Calculated properties

| Formula | Symmetry | Case | Functional | Remark | Result | observed |
|---|---|---|---|---|---|---|
| Ir3 Sr1 Ti2 | P4/mmm | on the lattice of LaTi2Ir3 | SevenNet-l3i5 (machine-learned potential) | without LO-TO splitting | ω<sub>max</sub>(Γ) 271 cm⁻¹ | - |
| Mn5O8 | C2/m | - | spin-polarised G0W0@HSE06 (with PBEsol+U's spin-orbit coupling added) | - | conduction band edge spin splitting (HSE06+G0W0 with SOC) 0.00 eV; G0W0(HSE06) quasiparticle gap including SOC 2.83 eV; onset of unoccupied d states measured from E<sub>C</sub> (G0W0+SOC, HSE06 starting point) 0.00 eV | - |
| Ir1 La2 Te1 | R-3m | - | r²SCAN | - | D<sub>calc</sub> 8.172 g/cm3; mean nearest-neighbour distance 3.038 Å; unit cell dimension a 4.301 Å; unit-cell parameter c 22.74 Å; mean Ir-site bond distance (CN = 6) 2.942 Å | - |
| 6H-zinc(II) sulfide | - | - | r²SCAN | - | harmonic average of the effective mass of holes over crystal directions 0.440 m_0 | ZnS (phase not stated): hole mass 0.59 m_e |
| AlPS4 | I-4 | - | LDA | - | formation energy from the elements -0.73 eV atom⁻¹ | - |
| Fe1 Ni1 Ti2 | P4/mmm | - | r²SCAN | - | ρλ along the worst axis 8.38 ×10⁻¹⁶ Ω m²; transport spin polarisation 44 % | - |
| Cu3 Si1 Te4(101) surface | I-42m | - | r2SCAN+rVV10 | - | specific surface energy 0.55 J/m^2 | - |
| F5 Hf1 Na1 O1 Rb2 | I4mm | - | r2SCAN shifted to the HSE06 gap | - | refractive index perpendicular to the c axis at 589 nm 1.51; index of refraction for c-polarized light (589 nm) 1.59 | - |